{"formula": "Ni2FeMn3", "sg": "P4/mmm", "xc": "r2SCAN meta-GGA", "softest optical mode frequency at q = 0 (negative if unstable) [cm-1]": 143.0}
{"formula": "GeTiN2O", "sg": "I4mm", "xc": "SevenNet-0 (machine-learned potential)", "softest optical mode frequency at q = 0 (negative if unstable) [cm-1]": 167.2}